Calculated properties

orthorhombic PdSn4 [Ccce]
functional: vdW-DF-C09
unit-cell volume (20 atoms): 487.2 Å³

Nb4S3Se2Te3 [P3m1]
functional: rVV10
unit-cell volume: 284.1 Å³
number of formula units Z: 1

FeSi [P21/c]
functional: DFT (r2SCAN)
volume of the conventional unit cell (8 atoms): 86.54 Å³

orthorhombic In3Ga [Cmmm]
functional: DFT (PBEsol)
cell volume V: 187.8 Å³
number of formula units Z: 2
volume per atom: 23.47 Å³

TiHfCN [R3m]
functional: DFT (PBEsol)
unit-cell volume (hexagonal axes, 12 atoms): 129.1 Å³

tetragonal Nb2Ni [I4/mcm]
functional: HSE12
conventional cell volume: 184.5 Å³
number of formula units Z: 4

trigonal RbCrVCl6 [P-31c]
functional: DFT (r2SCAN)
cell volume V: 505.4 Å³
number of atoms in the cell: 18
volume per atom: 28.08 Å³

C2H6Zn [P21/c]
functional: PET-OMat-S+D3(BJ) (machine-learned potential)
conventional cell volume: 174.3 Å³
number of atoms in the cell: 18
volume per atom: 9.686 Å³

Rb4KNaBi2 [P-6m2]
functional: PET-OMAD-S (machine-learned potential)
volume of the unit cell: 360.4 Å³
number of formula units Z: 1

CdHgS2 [I-42d]
functional: WC
volume of the conventional unit cell: 405.3 Å³
number of atoms in the cell: 16

trigonal ordered Hf0.5Ti1.5CSe [P3m1]
functional: DFT (r2SCAN)
volume of the conventional unit cell (8 atoms): 112.5 Å³

monoclinic RbAuPSe2S [C2/m]
functional: r²SCAN+rVV10
cell volume V (Z = 4): 646.6 Å³

WMo3STe7 [Pm]
functional: r²SCAN+D3(BJ)
volume of the conventional unit cell: 298.0 Å³
number of formula units Z: 1
volume per atom: 24.83 Å³

ScNbN2 [P63/mmc]
functional: DFT (r2SCAN)
unit-cell volume: 86.36 Å³
number of atoms in the cell: 8

cubic RbRhF3 [Pm-3m]
functional: DFT (r2SCAN)
cell volume V (Z = 1): 76.55 Å³

trigonal SnIn4Te7 [P-3m1]
functional: r²SCAN+rVV10
remark: doubtful: two programs disagree under rev-vdW-DF2
volume of the conventional unit cell (Z = 1): 378.3 Å³
volume per atom: 31.53 Å³

tetragonal Pd3ZnIn2 [P4/mmm]
functional: SevenNet-l3i5 (machine-learned potential)
remark: doubtful: it relaxed to a cell whose proportions differ from the given one's by over 8%
cell volume: 101.8 Å³
number of atoms in the cell: 6
volume per atom: 16.96 Å³

orthorhombic Cu3AsSeS3 [Amm2]
functional: DFT (r2SCAN)
conventional cell volume: 604.4 Å³
number of atoms in the cell: 32
volume per atom: 18.89 Å³

Li4IBrCl2 [Pmn21]
functional: r²SCAN+rVV10
unit cell volume: 381.9 Å³
number of formula units Z: 2

orthorhombic InAl2N3 [Cmc21]
functional: r²SCAN-L
unit cell volume: 285.1 Å³
number of atoms in the cell: 24

periclase (MgO)
functional: SevenNet-0 (machine-learned potential)
cell volume: 77.02 Å³
number of formula units Z: 4

cubic LiF [Fm-3m]
functional: DFT (PBE)
volume of the conventional unit cell: 67.17 Å³
number of atoms in the cell: 8

K2Li3MnS4 [Ibam]
functional: DFT (r2SCAN)
volume of the conventional unit cell: 838.4 Å³
number of atoms in the cell: 40

BaZn [P63/mmc]
functional: DFT (r2SCAN)
cell volume V: 321.1 Å³
number of formula units Z: 4

PtTi5O12 [P-421m]
functional: r²SCAN+U
unit cell volume (Z = 2): 379.4 Å³

monoclinic TlPO3 [P21]
functional: r²SCAN+rVV10
unit cell volume: 160.8 Å³
number of atoms in the cell: 10

Ba2ScO4 [I4/mmm]
functional: DFT (r2SCAN)
unit cell volume (14 atoms): 232.5 Å³

body-centered cubic W
functional: DFT (PBE)
unit cell volume (2 atoms): 32.06 Å³

rhombohedral Ta2Mn3Co [R-3m]
functional: DFT (r2SCAN)
unit-cell volume (hexagonal axes, 18 atoms): 228.9 Å³

hexagonal AlLuO3 [P-6m2]
functional: DFT (r2SCAN)
cell volume V (5 atoms): 69.96 Å³

rhombohedral Ge2SiN4 [R3m]
functional: PET-OMAD-S (machine-learned potential)
volume of the conventional unit cell (hexagonal axes, 42 atoms): 393.9 Å³

hexagonal Ir6Sn5B2 [P-62m]
functional: DFT (LDA)
unit cell volume (Z = 1): 208.5 Å³